crystal	symmetry	method	remark	result
HfW7N12	P-31m	r²SCAN	-	net magnetic moment 0.00 μB per formula unit
FePd	Fddd, No. 70	r²SCAN	another spin order may be lower	net magnetic moment 3.51 μB per formula unit
Y3C2S	P6_3/mmc, No. 194	PBEsol	-	magnetic moment 0.00 μB/formula unit
Mn2Fe3Ga3	C2/m, No. 12	r²SCAN	-	magnetic moment 2.66 μB/formula unit
Er2O2Se	P-3m1, No. 164	HSE06	4f moments left out	magnetic moment 0.00 μB/formula unit
Rb3LaNp2Te6	C2/m, No. 12	r²SCAN+rVV10	-	net magnetic moment 8.00 μB per formula unit
Mn2GaAl	P4/mmm, No. 123	HSE03	other calculations of this phase find no net moment	magnetic moment 6.76 μB per formula unit
PbLa2S4	I-42d, No. 122	r²SCAN+rVV10	-	total magnetic moment per formula unit 0.00 μB
BaSnF4	P2_1/c, No. 14	r²SCAN	-	magnetic moment per formula unit 0.00 μB
L21 ScPd2Ga	-	PBE	-	magnetic moment 0.00 μB per formula unit
YZrPd2	Pmmn, No. 59	r²SCAN	-	net magnetic moment 0.00 μB/formula unit
BiAs3O9	P-3m1, No. 164	r²SCAN	-	total spin moment 0.00 μB/formula unit
Y2Ru2BeB3	P2_1, No. 4	r²SCAN	-	net magnetic moment 0.00 μB/formula unit
BaV3O7	Pmmn, No. 59	r²SCAN	another spin order may be lower	total spin moment 3.00 μB per formula unit
In3GaP4	P-43m, No. 215	HSE06	-	total magnetic moment 0.00 μB per formula unit
KTlPaCl6	P-31c	r²SCAN+rVV10	-	total magnetic moment 1.00 μB/formula unit
CsMgScSe2S	Cmcm, No. 63	r²SCAN+rVV10	-	magnetic moment per formula unit 0.00 μB
cubic perovskite RbGeBr3	-	rev-vdW-DF2	-	magnetic moment per formula unit 0.00 μB
Cs2Pd3S4	Fmmm, No. 69	r²SCAN+rVV10	-	magnetic moment 0.00 μB per formula unit
La2FeAlO6	Fm-3m, No. 225	PBEsol	doubtful: the run may have ended in a false, metastable or unconverged electronic or spin state; another spin order may be lower	total spin moment per formula unit 5.00 μB
EuGe2-type CaSi2	-	r²SCAN+rVV10	-	net moment 0.00 μB/formula unit
Cu4Si3	R-3m	r²SCAN	-	net magnetic moment per f.u. 0.00 Bohr magnetons
NiS2	Pbca	PBE	-	magnetic moment 0.00 μB/formula unit
HgBe3Se4	I-42m, No. 121	r²SCAN+rVV10	-	magnetic moment 0.00 μB per formula unit